First-principles data

With r2SCAN, we obtain for Ga4 Sc3 Zn7 [C2/m] a number of electrons in occupied 4p states per Ga atom of 3.2 and an occupied Ga 4p band center relative to the Fermi level of -3.17 eV.

With r2SCAN+U, we obtain for AcWO4 [C2/c] a number of electrons in occupied 6d states per Ac atom of 1.0, an occupied Ac 6d band center relative to the valence band maximum of -4.85 eV, a number of electrons in occupied 5f states per Ac atom of 0.4, an occupied Ac 5f band center relative to the valence band maximum of -4.25 eV, a number of electrons in occupied 5d states per W atom of 3.2 and an occupied W 5d band center relative to the valence band maximum of -5.11 eV.

Calculations on Ba2 Ir1 O12 Rh3 [R3m] with r2SCAN yield a number of electrons in occupied 2p states per O atom of 4.9 and an occupied O 2p band center relative to the Fermi level of -3.39 eV.

With r2SCAN, we obtain for Ir1 Nb2 Rh1 Sn2 [Pm] a number of electrons in occupied 5s states per Sn atom of 1.3, an occupied Sn 5s band center relative to the valence band maximum of -7.68 eV, a number of electrons in occupied 5p states per Sn atom of 2.9 and an occupied Sn 5p band center relative to the valence band maximum of -2.69 eV.

Calculations on F3 K1 Tl1 [P-1] with r2SCAN yield a number of electrons in occupied 3p states per K atom of 6.0, an occupied K 3p band center relative to the valence band maximum of -11.42 eV, a number of electrons in occupied 6s states per Tl atom of 1.2, an occupied Tl 6s band center relative to the valence band maximum of -3.08 eV, a number of electrons in occupied 6p states per Tl atom of 0.5 and an occupied Tl 6p band center relative to the valence band maximum of -3.29 eV.

Calculations on C2H5N4Cl [P21] with r2SCAN+rVV10 yield a number of electrons in occupied 3p states per Cl atom of 5.7 and an occupied Cl 3p band center relative to the valence band maximum of -0.36 eV.

With r2SCAN+U, we obtain for Co1 Cu1 O8 S2 [P21/c] a number of electrons in occupied 3d states per Cu atom of 9.2, an occupied Cu 3d band center relative to the valence band maximum of -1.99 eV, a number of electrons in occupied 3d states per Co atom of 7.2, an occupied Co 3d band center relative to the valence band maximum of -2.37 eV, a number of electrons in occupied 3p states per S atom of 1.2 and an occupied S 3p band center relative to the valence band maximum of -7.02 eV.

Calculations on Ir5 Sc2 Si2 Zn1 [P4/mbm] with r2SCAN yield a number of electrons in occupied 3p states per Si atom of 2.8 and an occupied Si 3p band center relative to the Fermi level of -5.25 eV.

Calculations on Sb2 Sc1 Y1 [Pmmn] with r2SCAN+rVV10 yield a number of electrons in occupied 4d states per Y atom of 2.0, a number of electrons in occupied 3d states per Sc atom of 1.7, an occupied Sc 3d band center relative to the Fermi level of -2.09 eV, a number of electrons in occupied 5s states per Sb atom of 1.6, an occupied Sb 5s band center relative to the Fermi level of -9.23 eV and a number of electrons in occupied 5p states per Sb atom of 4.0.

Calculations on Cd2 Co3 O8 [P-1] with r2SCAN+U yield a number of electrons in occupied 4d states per Cd atom of 9.9, an occupied Cd 4d band center relative to the valence band maximum of -6.63 eV, a number of electrons in occupied 3d states per Co atom of 6.9, an occupied Co 3d band center relative to the valence band maximum of -3.45 eV, a number of electrons in occupied 2p states per O atom of 5.0 and an occupied O 2p band center relative to the valence band maximum of -3.09 eV.

With r2SCAN+U, we obtain for Ba4 Ni1 O30 Ta10 [C2] a number of electrons in occupied 5p states per Ba atom of 5.9, an occupied Ba 5p band center relative to the valence band maximum of -10.78 eV, a number of electrons in occupied 3d states per Ni atom of 8.2, an occupied Ni 3d band center relative to the valence band maximum of -3.17 eV, a number of electrons in occupied 5d states per Ta atom of 2.3 and an occupied Ta 5d band center relative to the valence band maximum of -3.92 eV.

Calculations on NiCuZn [Imm2] with r2SCAN yield a number of electrons in occupied 3d states per Ni atom of 9.0, an occupied Ni 3d band center relative to the Fermi level of -1.51 eV, a number of electrons in occupied 3d states per Cu atom of 9.8, an occupied Cu 3d band center relative to the Fermi level of -3.17 eV, a number of electrons in occupied 3d states per Zn atom of 10 and an occupied Zn 3d band center relative to the Fermi level of -7.55 eV.

Calculations on Au2 Br6 Mn1 [C2/c] with r2SCAN+U+rVV10 yield a number of electrons in occupied 3d states per Mn atom of 5.2, an occupied Mn 3d band center relative to the Fermi level of -4.00 eV, a number of electrons in occupied 5d states per Au atom of 9.5, an occupied Au 5d band center relative to the Fermi level of -4.02 eV, a number of electrons in occupied 4p states per Br atom of 5.4 and an occupied Br 4p band center relative to the Fermi level of -2.67 eV.

With r2SCAN+U, we obtain for Al1 Co1 Cu1 O4 [P4122] a number of electrons in occupied 2p states per O atom of 5.1 and an occupied O 2p band center relative to the valence band maximum of -3.54 eV.

With r2SCAN, we obtain for Au2 Cu2 Mn1 [C2/m] a number of electrons in occupied 3d states per Mn atom of 5.5, an occupied Mn 3d band center relative to the Fermi level of -3.28 eV, a number of electrons in occupied 3d states per Cu atom of 9.8, an occupied Cu 3d band center relative to the Fermi level of -2.72 eV, a number of electrons in occupied 5d states per Au atom of 9.7 and an occupied Au 5d band center relative to the Fermi level of -5.09 eV.

With r2SCAN+rVV10, we obtain for C2H4N4O2S2 [P21/c] a number of electrons in occupied 2p states per C atom of 2.2, an occupied C 2p band center relative to the valence band maximum of -5.32 eV, a number of electrons in occupied 1s states per H atom of 0.5, an occupied H 1s band center relative to the valence band maximum of -8.04 eV, a number of electrons in occupied 2p states per O atom of 4.8 and an occupied O 2p band center relative to the valence band maximum of -3.79 eV.

With r2SCAN, we obtain for NaEuIrH6 [F-43m] a number of electrons in occupied 5d states per Eu atom of 1.4, an occupied Eu 5d band center relative to the valence band maximum of -5.14 eV, a number of electrons in occupied 4f states per Eu atom of 6.9, an occupied Eu 4f band center relative to the valence band maximum of -0.05 eV, a number of electrons in occupied 5d states per Ir atom of 8.0 and an occupied Ir 5d band center relative to the valence band maximum of -4.53 eV.

Calculations on Am1 Ce6 O12 [R-3] with r2SCAN+U yield a number of electrons in occupied 5d states per Ce atom of 1.3, an occupied Ce 5d band center relative to the Fermi level of -4.44 eV, a number of electrons in occupied 4f states per Ce atom of 0.9, an occupied Ce 4f band center relative to the Fermi level of -1.39 eV, a number of electrons in occupied 6d states per Am atom of 1.2 and an occupied Am 6d band center relative to the Fermi level of -4.45 eV.

With r2SCAN, we obtain for Ag5 Cl1 F4 [I4/m] a number of electrons in occupied 4d states per Ag atom of 9.9, an occupied Ag 4d band center relative to the valence band maximum of -1.67 eV, a number of electrons in occupied 3p states per Cl atom of 5.5, an occupied Cl 3p band center relative to the valence band maximum of -4.08 eV, a number of electrons in occupied 2p states per F atom of 5.7 and an occupied F 2p band center relative to the valence band maximum of -4.01 eV.

Calculations on Cu1 Mn1 Ni1 Se4 [Imma] with r2SCAN yield a number of electrons in occupied 3d states per Cu atom of 9.6, an occupied Cu 3d band center relative to the Fermi level of -2.66 eV, a number of electrons in occupied 3d states per Ni atom of 8.6, an occupied Ni 3d band center relative to the Fermi level of -2.71 eV, a number of electrons in occupied 3d states per Mn atom of 5.3 and an occupied Mn 3d band center relative to the Fermi level of -3.58 eV.

Calculations on Ag10 Ba1 La1 [Pmmm] with r2SCAN yield a number of electrons in occupied 4d states per Ag atom of 9.9 and an occupied Ag 4d band center relative to the Fermi level of -4.91 eV.

With r2SCAN+rVV10, we obtain for Ag2 Ba3 Te4 [C2/m] a number of electrons in occupied 4d states per Ag atom of 9.9, an occupied Ag 4d band center relative to the valence band maximum of -3.75 eV, a number of electrons in occupied 5p states per Ba atom of 6.0, an occupied Ba 5p band center relative to the valence band maximum of -13.09 eV, a number of electrons in occupied 5s states per Te atom of 1.8 and an occupied Te 5s band center relative to the valence band maximum of -10.16 eV.

With r2SCAN, we obtain for CaLaInAl [F-43m] a number of electrons in occupied 5p states per In atom of 2.3, an occupied In 5p band center relative to the Fermi level of -1.63 eV, a number of electrons in occupied 3p states per Al atom of 2.3 and an occupied Al 3p band center relative to the Fermi level of -1.50 eV.

Calculations on LiPaZrS4 [Imma] with r2SCAN yield a number of electrons in occupied 6d states per Pa atom of 2.5, a number of electrons in occupied 5f states per Pa atom of 1.8, an occupied Pa 5f band center relative to the Fermi level of -1.54 eV, a number of electrons in occupied 4d states per Zr atom of 2.7, a number of electrons in occupied 3p states per S atom of 4.6 and an occupied S 3p band center relative to the Fermi level of -4.08 eV.

Calculations on Ni1 Pd2 [I4/mmm] with r2SCAN yield a number of electrons in occupied 3d states per Ni atom of 8.7, an occupied Ni 3d band center relative to the Fermi level of -2.14 eV and a number of electrons in occupied 4d states per Pd atom of 9.3.

With r2SCAN+rVV10, we obtain for Ca1 Cl6 Rb2 Sr1 [P21/c] a number of electrons in occupied 4p states per Rb atom of 6.0, an occupied Rb 4p band center relative to the valence band maximum of -8.07 eV, a number of electrons in occupied 3p states per Cl atom of 5.8 and an occupied Cl 3p band center relative to the valence band maximum of -0.67 eV.

With r2SCAN, we obtain for P1 Pd1 Ti1 [P-62m] a number of electrons in occupied 3d states per Ti atom of 3.0, an occupied Ti 3d band center relative to the Fermi level of -2.29 eV, a number of electrons in occupied 4d states per Pd atom of 9.0, an occupied Pd 4d band center relative to the Fermi level of -4.52 eV, a number of electrons in occupied 3p states per P atom of 3.9 and an occupied P 3p band center relative to the Fermi level of -5.02 eV.

Calculations on B1 Ge2 V5 [I4/mcm] with r2SCAN yield a number of electrons in occupied 3d states per V atom of 4.0, an occupied V 3d band center relative to the Fermi level of -1.99 eV, a number of electrons in occupied 4s states per Ge atom of 1.3, an occupied Ge 4s band center relative to the Fermi level of -9.75 eV, a number of electrons in occupied 4p states per Ge atom of 3.1 and an occupied Ge 4p band center relative to the Fermi level of -3.79 eV.

With r2SCAN, we obtain for H2 Pu2 Se1 Te1 [P-3m1] a number of electrons in occupied 6d states per Pu atom of 2.2, a number of electrons in occupied 5f states per Pu atom of 5.3, an occupied Pu 5f band center relative to the Fermi level of -1.26 eV, a number of electrons in occupied 1s states per H atom of 1.0, an occupied H 1s band center relative to the Fermi level of -3.84 eV and a number of electrons in occupied 5s states per Te atom of 1.5.

Calculations on C1 Mn1 Sc2 Sn1 [P4/mmm] with r2SCAN yield a number of electrons in occupied 5p states per Sn atom of 3.4, an occupied Sn 5p band center relative to the Fermi level of -2.75 eV, a number of electrons in occupied 2p states per C atom of 3.6 and an occupied C 2p band center relative to the Fermi level of -3.24 eV.

With r2SCAN+U, we obtain for F12 Li3 Na3 V2 [R-3c] a number of electrons in occupied 3d states per V atom of 2.9, an occupied V 3d band center relative to the valence band maximum of -2.41 eV, a number of electrons in occupied 2p states per F atom of 5.7 and an occupied F 2p band center relative to the valence band maximum of -4.71 eV.

With r2SCAN+U+rVV10, we obtain for Cl5 Fe1 Tl3 [I422] a number of electrons in occupied 6s states per Tl atom of 1.9, an occupied Tl 6s band center relative to the valence band maximum of -3.46 eV, a number of electrons in occupied 6p states per Tl atom of 0.8, a number of electrons in occupied 3d states per Fe atom of 6.2, an occupied Fe 3d band center relative to the valence band maximum of -3.68 eV and a number of electrons in occupied 3p states per Cl atom of 5.5.